Computed values

Ga$_2$Al$_2$PSb$_3$ (R3m) was studied in PBE, where its unit cell volume (hexagonal axes) equals 670.9 Å³, its number of formula units Z equals 3 and its volume per atom equals 27.95 Å³. Mg$_5$ZrPd$_6$ (Immm) was studied in r²SCAN, where its unit-cell volume (24 atoms) equals 392.2 Å³. MoAl3 (P63/mmc) was studied in r²SCAN, where its unit cell volume (8 atoms) equals 132.6 Å³ and its volume per atom equals 16.57 Å³. Within r²SCAN, K$_3$RhO$_4$ (I$\bar{4}$2m) is found to have a volume of the unit cell (16 atoms) of 293.4 Å³ and a volume per atom of 18.34 Å³. Ta (tantalum metal) (Pnma) was studied in r²SCAN, where its volume of the conventional unit cell equals 217.3 Å³, its number of atoms in the cell equals 12 and its volume per atom equals 18.11 Å³. C$_7$H$_8$N$_4$Se (P2$_1$) was studied in r²SCAN+D3(BJ), where its cell volume V (40 atoms) equals 412.8 Å³. 9R perovskite barium metasilicate was studied in r²SCAN, where its unit cell volume (hexagonal axes, Z = 9) equals 532.8 Å³. HfTaSi (Ima2) was studied in SOGGA, where its cell volume (Z = 4) equals 201.1 Å³. Cu3AgN (Pm-3m) was studied in PET-OMat-S (machine-learned potential), where its unit-cell volume (5 atoms) equals 61.03 Å³. Within r²SCAN, half-Heusler LiInSn (F$\bar{4}$3m) is found to have a volume of the conventional unit cell of 303.4 Å³ and a number of formula units Z of 4. Ba2GeSiP4 (P1) was studied in r²SCAN, where its conventional cell volume (8 atoms) equals 209.8 Å³ and its volume per atom equals 26.22 Å³. Ca3Ga4Si2 (C2/m) was studied in PET-MAD-S 1.6 (machine-learned potential), where its unit cell volume equals 392.7 Å³, its number of atoms in the cell equals 18 and its volume per atom equals 21.82 Å³. CoRh6Ni (I4/mmm) was studied in PET-OMat-S (machine-learned potential), where its unit-cell volume (16 atoms) equals 213.9 Å³. Within r²SCAN, Pt$_3$Cu$_4$Be$_{16}$Ge (P$\bar{4}$3m) is found to have a unit cell volume of 226.6 Å³, a number of atoms in the cell of 24 and a volume per atom of 9.440 Å³. Sn$_3$SiGe$_4$ (P$\bar{4}$3m) was studied in LDA, where its volume of the conventional unit cell equals 206.3 Å³ and its number of formula units Z equals 1. Within r²SCAN, V2Fe8C (Cmmm) is found to have a conventional cell volume of 255.0 Å³ and a number of atoms in the cell of 22. Within r²SCAN, Co2NiCuAl4 (Pmm2) is found to have a unit-cell volume of 94.08 Å³ and a number of formula units Z of 1. Within r²SCAN+rVV10, CrZn$_3$P$_4$ (P2$_1$/c) is found to have a unit cell volume (64 atoms) of 1110 Å³ and a volume per atom of 17.35 Å³. In$_2$AlAs$_2$Sb (P3m1) was studied in PET-OMAD-S (machine-learned potential), where its cell volume V (Z = 1) equals 170.4 Å³. La2PBr2 (P-3m1) was studied in r²SCAN+rVV10, where its volume of the unit cell (Z = 1) equals 157.2 Å³. MnAs$_2$ (Pnnm) was studied in r²SCAN, where its cell volume (Z = 2) equals 111.0 Å³. Within MS1, KAuH$_2$ (Immm) is found to have a unit cell volume of 306.3 Å³ and a number of formula units Z of 4. Li$_4$SeS (P4/mmm) was studied in PET-OMAD-S (machine-learned potential), where its volume of the conventional unit cell equals 97.52 Å³ and its number of atoms in the cell equals 6. AlSc$_2$Zr (P4/mmm) was studied in r²SCAN, where its unit-cell volume (4 atoms) equals 86.87 Å³ and its volume per atom equals 21.72 Å³.